Simulation summary

ordered Mg0.5Hg0.5Se (R3m) was studied in GGA-PBE, where its volume of the unit cell (hexagonal axes) equals 345.6 Å³, its number of atoms in the cell equals 12 and its volume per atom equals 28.80 Å³. wurtzite AlAs (P63mc) was studied in GFN1-xTB (tight binding), where its volume of the unit cell equals 86.77 Å³ and its number of formula units Z equals 2. CsTlRuBr6 (F-43m) was studied in r²SCAN, where its volume of the unit cell equals 1160 Å³, its number of formula units Z equals 4 and its volume per atom equals 32.23 Å³. IrAu5 (P-1) was studied in HSE (remark: doubtful), where its volume of the unit cell equals 101.7 Å³ and its number of atoms in the cell equals 6. K2MgH4 (I4/mmm) was studied in WC, where its volume of the unit cell equals 212.3 Å³ and its number of formula units Z equals 2. Y3SbO7 (Amm2) was studied in r²SCAN+rVV10, where its volume of the unit cell equals 291.3 Å³, its number of formula units Z equals 2 and its volume per atom equals 13.24 Å³. Ga5BP6 (Cm) was studied in PET-OMat-S (machine-learned potential), where its volume of the unit cell (24 atoms) equals 457.2 Å³ and its volume per atom equals 19.05 Å³. Within GGA-PBEsol, ZrPtGa (P-62m) is found to have a volume of the unit cell of 155.3 Å³ and a number of formula units Z of 3. Within r²SCAN, Sr2As7I (P213) is found to have a volume of the unit cell of 1126 Å³ and a number of atoms in the cell of 40. ZrTi3Si4 (Pm) was studied in GGA-PBE, where its volume of the unit cell equals 125.5 Å³ and its number of formula units Z equals 1. Within r²SCAN, PdAu2Al6 (Immm) is found to have a volume of the unit cell (18 atoms) of 320.4 Å³. Within PBE+U, BaScVO4 (Cmcm) is found to have a volume of the unit cell (Z = 4) of 388.4 Å³. Fe4PdPtNi10 (P2/m) was studied in r²SCAN, where its volume of the unit cell (Z = 1) equals 184.2 Å³ and its volume per atom equals 11.51 Å³. Within MACE-MPA-0 (machine-learned potential), Re4Fe2PtNi3 (P4mm) is found to have a volume of the unit cell of 131.3 Å³, a number of formula units Z of 1 and a volume per atom of 13.13 Å³. Within r²SCAN, LaNd3Al4O12 (R32) is found to have a volume of the unit cell (hexagonal axes) of 641.4 Å³, a number of atoms in the cell of 60 and a volume per atom of 10.69 Å³. ZrW2 (Fd-3m) was studied in SCAN, where its volume of the unit cell equals 436.4 Å³ and its number of formula units Z equals 8. Within r²SCAN, Sc2Pd5Au (Pbam) is found to have a volume of the unit cell of 255.2 Å³ and a number of atoms in the cell of 16. Tl3HCl4 (Pmn21) was studied in r²SCAN+rVV10, where its volume of the unit cell equals 432.3 Å³ and its number of formula units Z equals 2. Within GGA-PBE, rubidium fluoroborate (P-43m) is found to have a volume of the unit cell (6 atoms) of 112.8 Å³. Within HSE06+D3, LiI (P-3m1) is found to have a volume of the unit cell (Z = 2) of 130.1 Å³. Within optB86b-vdW, β-gold monoselenide is found to have a volume of the unit cell of 185.3 Å³, a number of atoms in the cell of 8 and a volume per atom of 23.16 Å³. Within GGA-PBEsol, Pb3C2Ge (I-4m2) is found to have a volume of the unit cell of 279.3 Å³ and a number of formula units Z of 2. Within rVV10, HfZr3SSe7 (P3m1) is found to have a volume of the unit cell of 307.2 Å³ and a number of formula units Z of 1. W4Al (I4/m) was studied in r²SCAN, where its volume of the unit cell equals 156.5 Å³ and its number of formula units Z equals 2.